| Compound | Symmetry | Method | Remark | Result |
|---|---|---|---|---|
| tetragonal Al3Fe2Mn | P4/mmm | DFT-PBEsol | - | conventional cell volume 71.05 Å³; number of atoms in the cell 6 |
| rhombohedral Mg5SeTe4 | R3m | MACE-MPA-0 (machine-learned potential) | - | conventional cell volume (hexagonal axes) 981.9 Å³; number of formula units Z 3 |
| rhombohedral HfSeH2 | R3m | hybrid DFT (HSE06) | - | conventional cell volume (hexagonal axes, 12 atoms) 143.0 Å³ |
| tetragonal Al3Ir4Mo | P4/mmm | DFT (r2SCAN) | - | conventional cell volume 112.4 Å³; number of atoms in the cell 8 |
| hexagonal KC6F | P-6m2 | r2SCAN+rVV10 | - | conventional cell volume (Z = 1) 96.08 Å³ |
| triclinic CuGd3O6 | P-1 | hybrid DFT (HSE06) | - | conventional cell volume 134.0 Å³; number of formula units Z 1 |
| monoclinic LaYO3 (lanthanum yttrium oxide) | C2/m | DFT-PBEsol | - | conventional cell volume (20 atoms) 294.0 Å³; volume per atom 14.70 Å³ |
| tetragonal CuFe2V | I-4m2 | DFT-PBEsol | doubtful | conventional cell volume 89.88 Å³; number of formula units Z 2; volume per atom 11.24 Å³ |